Computed values

1. KAuBiBr in P-3m1, (0001) facet: r2SCAN r²SCAN adsorption energy of H2O -0.37 eV